formula & symmetry & functional & elastic stiffness constant C33 [GPa] & elastic stiffness constant C44 [GPa] & Poisson's ratio (Hill) & aggregate compressional wave velocity V_P [km/s] & polycrystalline transverse sound velocity [km/s] & Debye temperature from elastic constants [K] \\
\hline
ScAu & R-3m & DFT (PBEsol) & 192.9 & 36.12 & 0.343 & 4.026 & 1.968 & 247.1 \\